| formula | space group | method | remark | result |
|---|---|---|---|---|
| Ag2HgGeTe2Se2 | C2 | r2SCAN + spin-orbit coupling | The undoped crystal's own electrons and holes change the coefficient by 10 μV/K or more up to 10¹⁸ per cm³ at 300 K, up to 10¹⁹ at 600 K and up to 10²⁰ at 900 K, and the second set's often at heavier doping and lower temperature too. Those values, of which some even have their sign reversed, hang on the gap, and on giving electrons and holes the same relaxation time. r2SCAN usually makes a gap too narrow. HSE06 gives these bands a gap of 0.46 eV | n_i at 300 K 1.5e+17 cm⁻³; n_i at 600 K 2.3e+18 cm⁻³; n_i at 900 K 1e+19 cm⁻³ |
| orthorhombic LiSrSb | No. 62 | r2SCAN + spin-orbit coupling | The undoped crystal's own electrons and holes change the coefficient by 10 μV/K or more up to 10¹⁸ per cm³ at 900 K, and the second set's often at heavier doping and lower temperature too. Those values hang on the gap, and on giving electrons and holes the same relaxation time. r2SCAN usually makes a gap too narrow. HSE06 gives these bands a gap of 1.01 eV | n_i at 600 K 5.8e+15 cm⁻³; n_i at 900 K 2.2e+17 cm⁻³ |
| monoclinic CuMg2InSe4 | No. 8 | r2SCAN + spin-orbit coupling | The undoped crystal's own electrons and holes change the coefficient by 10 μV/K or more up to 10¹⁸ per cm³ at 300 K, up to 10¹⁹ at 600 K and up to 10²⁰ at 900 K, and the second set's often at heavier doping and lower temperature too. Those values, of which some even have their sign reversed, hang on the gap, and on giving electrons and holes the same relaxation time. r2SCAN usually makes a gap too narrow. HSE06 gives these bands a gap of 1.02 eV | n_i at 300 K 6.4e+16 cm⁻³; n_i at 600 K 2.3e+18 cm⁻³; n_i at 900 K 1e+19 cm⁻³ |
| orthorhombic ordered Sn0.25Ge0.75Te | No. 31 | HSE06 + spin-orbit coupling | - | n_i at 300 K 3.5e+13 cm⁻³; n_i at 600 K 8.6e+16 cm⁻³; n_i at 900 K 1.9e+18 cm⁻³ |
| rhombohedral NaCu3Te2 | No. 166 | HSE06 + spin-orbit coupling | - | n_i at 600 K 5.1e+15 cm⁻³; n_i at 900 K 1.7e+17 cm⁻³ |
| geversite (platinum diantimonide) | - | HSE06 + spin-orbit coupling | - | n_i at 300 K 1.9e+18 cm⁻³; n_i at 600 K 1.9e+19 cm⁻³; n_i at 900 K 5.9e+19 cm⁻³ |
| cubic ordered ZnTe0.75Se0.25 | No. 215 | r2SCAN + spin-orbit coupling | - | n_i at 900 K 5.8e+15 cm⁻³ |
| orthorhombic SrCuScSe2S | No. 63 | HSE06 + spin-orbit coupling | - | n_i at 900 K 3.3e+15 cm⁻³ |
| trigonal ordered CdTe0.5Se0.5 | No. 156 | r2SCAN + spin-orbit coupling | The undoped crystal's own electrons and holes change the coefficient by 10 μV/K or more up to 10¹⁸ per cm³ at 600 K and up to 10¹⁹ at 900 K, and the second set's often at heavier doping and lower temperature too. Those values, of which some even have their sign reversed, hang on the gap, and on giving electrons and holes the same relaxation time. r2SCAN usually makes a gap too narrow. HSE06 gives these bands a gap of 0.78 eV | n_i at 300 K 5.1e+14 cm⁻³; n_i at 600 K 1.2e+17 cm⁻³; n_i at 900 K 1.1e+18 cm⁻³ |
| Ba2ZnSbP | P21/m | r2SCAN + spin-orbit coupling | The undoped crystal's own electrons and holes change the coefficient by 10 μV/K or more up to 10¹⁸ per cm³ at 600 K and up to 10¹⁹ at 900 K, and the second set's often at heavier doping and lower temperature too. Those values hang on the gap, and on giving electrons and holes the same relaxation time. r2SCAN usually makes a gap too narrow. HSE06 gives these bands a gap of 0.92 eV | n_i at 600 K 1.5e+17 cm⁻³; n_i at 900 K 2.4e+18 cm⁻³ |
| monoclinic BiSb3Te3S3 | No. 8 | HSE06 + spin-orbit coupling | - | n_i at 300 K 7.1e+15 cm⁻³; n_i at 600 K 3.8e+17 cm⁻³; n_i at 900 K 2.5e+18 cm⁻³ |
| hexagonal GaSe (gallium(II) selenide) | No. 187 | HSE06 + spin-orbit coupling | - | n_i at 900 K 7.5e+14 cm⁻³ |